Computed values

B11 AgTi in #129, +3% isotropic strain within the (001) plane; PBEsol; ρ_0λ along c 32.32 10⁻¹⁶ Ω m²; average in-plane stress (σ_xx + σ_yy)/2 (tensile > 0) 3.610 GPa